Computed values

r2SCAN+U run on MnVF4 (space group P2, monoclinic) finished: volumetric mass density = 3.99 g/cm³
DFT (r2SCAN) run on LiAgF4 (space group C2/m, monoclinic) finished: volumetric mass density = 4.32 g/cm³, cohesive energy (E_coh) = 3.21 eV atom⁻¹